| Formula | Space group | Case | Method | Result |
|---|---|---|---|---|
| neodymium oxycarbonate | Cmcm, #63 | - | a learned potential, on slabs that it relaxed and DFT didn't | ⟨γ⟩_Wulff (MLIP-relaxed slabs, not DFT-relaxed) 0.87 J/m^2; area fraction of the dominant facet family in the Wulff shape (MLIP-relaxed slabs, no DFT relaxation) 57 %; Wulff shape flatness (MLIP-relaxed slabs, no DFT relaxation) 1.3; elongation of the Wulff polyhedron based on surface slabs relaxed by a machine-learned force field instead of DFT 1.27; Wulff shape sphericity (MLIP-relaxed slabs, no DFT relaxation) 0.86 |
| Al7Ni3CoLi3 | R3m, #160 | - | a learned potential, on slabs that it relaxed and DFT didn't | ⟨γ⟩_Wulff (MLIP-relaxed slabs, not DFT-relaxed) 1.66 J/m^2; area fraction of the dominant facet family in the Wulff shape (MLIP-relaxed slabs, no DFT relaxation) 26 %; Wulff shape flatness (MLIP-relaxed slabs, no DFT relaxation) 1.04; elongation of the Wulff polyhedron based on surface slabs relaxed by a machine-learned force field instead of DFT 1; Wulff shape sphericity (MLIP-relaxed slabs, no DFT relaxation) 0.96 |
| TiSiS | P4/nmm | face: (0 0 1) | a learned potential, on slabs that it relaxed and DFT didn't | ⟨γ⟩_Wulff (MLIP-relaxed slabs, not DFT-relaxed) 1.07 J/m^2; area fraction of the dominant facet family in the Wulff shape (MLIP-relaxed slabs, no DFT relaxation) 47 %; Wulff shape flatness (MLIP-relaxed slabs, no DFT relaxation) 2.12; elongation of the Wulff polyhedron based on surface slabs relaxed by a machine-learned force field instead of DFT 1; Wulff shape sphericity (MLIP-relaxed slabs, no DFT relaxation) 0.83; relative area of the {001} form in the equilibrium morphology (slabs optimised with a machine-learning force field, not by DFT) 47 % |